As measured, Sn (white (beta), from superconducting magnetic measurements) is found to have a Sommerfeld coefficient of 1.9 mJ/(mol K²).
As measured, Ta is found to have a Sommerfeld coefficient of 6 mJ/(mol K²).
Nb0.6Os0.4 was studied experimentally, and its Sommerfeld coefficient equals 2.7 mJ/(mol K²).
As measured, Ca (rough value) is found to have a Sommerfeld coefficient of 2.7 mJ/(mol K²).
Ba was studied experimentally, and its Sommerfeld coefficient equals 2.7 mJ/(mol K²).
As measured, YBa2Cu3O7 (approximate value; samples affected by Cu2+ in impurity phases) is found to have a Sommerfeld coefficient of 16 mJ/(mol K²).
As measured, CePd3B (antiperovskite LaPd3B type, annealed, low-temperature linear term near 0.4 K) is found to have a Sommerfeld coefficient of 3300 mJ/(mol K²).
Mo (isotope 100Mo, reprocessed to remove carbon, calorimetric) was studied experimentally, and its Sommerfeld coefficient equals 1.8 mJ/(mol K²).
MoC0.5B0.5 (orthorhombic) was studied experimentally, and its Sommerfeld coefficient equals 4.2 mJ/(mol K²).
As measured, ThNi5 (polycrystal) is found to have a Sommerfeld coefficient of 38 mJ/(mol K²).
La was studied experimentally, and its Sommerfeld coefficient equals 10 mJ/(mol K²).
As measured, UPt3 (heavy-fermion, c/T extrapolated to 0 K) is found to have a Sommerfeld coefficient of 420 mJ/(mol K²).
UBe13 was studied experimentally, and its Sommerfeld coefficient equals 1100 mJ/(mol K²).
CeRhIn5 (tetragonal, normal state) was studied experimentally, and its Sommerfeld coefficient equals 420 mJ/(mol K²).
As measured, U (α) is found to have a Sommerfeld coefficient of 9.6 mJ/(mol K²).
As measured, TaC0.93 (Fm-3m, B1) is found to have a Sommerfeld coefficient of 2.7 mJ/(mol K²).
As measured, CeAl3 is found to have a Sommerfeld coefficient of 1500 mJ/(mol K²).
Zr0.84Hf0.16Zn2 (Fd-3m, MgCu2 type) was studied experimentally, and its Sommerfeld coefficient equals 38 mJ/(mol K²).
As measured, Nb is found to have a Sommerfeld coefficient of 7.6 mJ/(mol K²).
Nb0.2Re0.8 (I-43m, α-Mn type) was studied experimentally, and its Sommerfeld coefficient equals 5 mJ/(mol K²).
As measured, UGe3 is found to have a Sommerfeld coefficient of 20 mJ/(mol K²).
MoC0.54 (α, orthorhombic) was studied experimentally, and its Sommerfeld coefficient equals 3.4 mJ/(mol K²).
UGa3 was studied experimentally, and its Sommerfeld coefficient equals 54 mJ/(mol K²).